Q: What does r²SCAN give for monoclinic Ni30OsSi9 [Cm, no. 8]?
A: The cell volume is 844.8 Å³ and the number of formula units Z is 2.

Task: estimate the PBEsol result for Mn3Si [R-3m].
Answer: cell volume (hexagonal axes, Z = 3) 132.8 Å³